DFT results

## ZrGeO$_{4}$ [P4/nbm]
rigid-ion Morse (force field) results
volume of the unit cell (Z = 2): 124.6 Å³
volume per atom: 10.38 Å³

## GaScN$_{2}$ [P3m1]
r2SCAN+rVV10 results
volume of the unit cell: 51.53 Å³
number of atoms in the cell: 4
volume per atom: 12.88 Å³

## Cu$_{2}$MgO$_{4}$ [Pmna]
DFT (PBEsol) results
conventional cell volume: 145.7 Å³
number of formula units Z: 2
volume per atom: 10.41 Å³

## Zr$_{3}$HfN$_{4}$ [Cmmm]
r2SCAN meta-GGA results
volume of the conventional unit cell (16 atoms): 191.2 Å³
volume per atom: 11.95 Å³

## ZnCdSe$_{2}$ [P3m1]
MACE-MPA-0 (machine-learned potential) results
cell volume (12 atoms): 322.3 Å³

## trigonal Zr₂SSeTe₂ [P3m1]
PBE+D3(BJ) results
volume of the conventional unit cell: 156.9 Å³
number of formula units Z: 1
volume per atom: 26.16 Å³

## In$_{4}$Ni$_{10}$Re$_{5}$Sb [R$\bar{3}$m]
DFT (PBE) results
cell volume (hexagonal axes, 60 atoms): 847.2 Å³

## Nb3Al2 [P4/mbm]
r2SCAN meta-GGA results
volume of the unit cell: 171.1 Å³
number of atoms in the cell: 10
volume per atom: 17.11 Å³

## Si$_{2}$As$_{2}$O [Cmc2$_{1}$]
MACE-MPA-0 (machine-learned potential) results
cell volume V (20 atoms): 424.2 Å³
volume per atom: 21.21 Å³

## In2GaAsP2 [I-4m2]
r2SCAN meta-GGA results
unit cell volume: 296.0 Å³
number of formula units Z: 2

## layered LiCoO2 [R-3m]
WC results
cell volume (hexagonal axes, Z = 3): 96.76 Å³

## SrInRuO5 [P21/c]
r2SCAN meta-GGA results
unit cell volume (32 atoms): 429.1 Å³
volume per atom: 13.41 Å³

## BaCoCr2O8 [C2/m]
r2SCAN+U results
cell volume: 368.9 Å³
number of atoms in the cell: 24

## Pb$_{2}$Sn$_{2}$SSe$_{3}$ [R3m]
HSEsol results
cell volume V (hexagonal axes): 638.8 Å³
number of atoms in the cell: 24

## Sn$_{3}$In$_{2}$Pd$_{3}$ [R$\bar{3}$m]
DFT (PBEsol) results
cell volume (hexagonal axes): 478.5 Å³
number of atoms in the cell: 24

## GaInSb$_{2}$ [P3m1]
DFT (PBE) results
cell volume: 133.1 Å³
number of atoms in the cell: 4

## Zn$_{2}$Mg$_{2}$S$_{3}$Se [P3m1]
PET-OMAD-S (machine-learned potential) results
unit cell volume: 173.3 Å³
number of formula units Z: 1

## trigonal PbBeZn₂Te₄ [P3m1]
DFT (PBEsol) results
volume of the conventional unit cell: 238.2 Å³
number of atoms in the cell: 8
volume per atom: 29.77 Å³

## K2HgPb [Cmcm]
r2SCAN meta-GGA results
conventional cell volume: 617.8 Å³
number of formula units Z: 4

## MnCo2Ir [Fm-3m]
r2SCAN meta-GGA results
volume of the conventional unit cell (16 atoms): 203.2 Å³

## Mn$_{2}$MgNAs [Cmcm]
DFT (PBEsol) results
conventional cell volume: 238.7 Å³
number of atoms in the cell: 20

## RhTeBr [P3m1]
r2SCAN+D3(BJ) results
unit-cell volume: 75.31 Å³
number of formula units Z: 1

## SnMn$_{3}$C [Pm$\bar{3}$m]
SevenNet-0 (machine-learned potential) results
unit-cell volume (Z = 1): 59.08 Å³
volume per atom: 11.82 Å³

## Ho$_{2}$O$_{3}$ [P$\bar{3}$m1]
r2SCAN meta-GGA results
remark: not the ground state
cell volume (Z = 1): 67.00 Å³

## Ta$_{2}$AlGaO$_{8}$ [I$\bar{4}$]
r2SCAN meta-GGA results
cell volume: 234.5 Å³
number of formula units Z: 2

## OsNb$_{8}$ [I4/mmm]
r2SCAN meta-GGA results
unit cell volume: 314.3 Å³
number of formula units Z: 2

## BiSb3Se6 [Pmn21]
rVV10 results
unit cell volume: 579.5 Å³
number of atoms in the cell: 20

## InGaV2O6 [P-6m2]
r2SCAN+U results
unit cell volume: 113.6 Å³
number of atoms in the cell: 10
volume per atom: 11.36 Å³

## Zn$_{5}$S$_{4}$Te [I$\bar{4}$]
r2SCAN meta-GGA results
unit cell volume (20 atoms): 422.4 Å³
volume per atom: 21.12 Å³

## Ti$_{3}$P$_{2}$S$_{3}$ [P$\bar{6}$2m]
PET-OMat-S (machine-learned potential) results
volume of the conventional unit cell: 135.9 Å³
number of atoms in the cell: 8
volume per atom: 16.99 Å³

## C14 Mn$_{2}$Ti
DFT (PBEsol) results
cell volume V: 146.0 Å³
number of formula units Z: 4
volume per atom: 12.17 Å³

## Y5Ge3 [P63/mcm]
r2SCAN meta-GGA results
unit cell volume (16 atoms): 402.2 Å³